Simulation summary

According to r²SCAN, cubic YFe4Cu3O12 (Im-3) (spins parallel) has a total magnetic moment per atom of 0.70 μ_B/atom. At the r²SCAN level, rhombohedral Ca2LaCu9 (R-3m) shows a bulk modulus of 86 GPa. According to r²SCAN, hexagonal Mg3PdCu2In3 (P-62m) has a formation energy per atom of -0.21 eV/atom. At the r²SCAN+rVV10 level, monoclinic NaScAt4 (P2/m) shows a formation energy per atom of -1.16 eV/atom.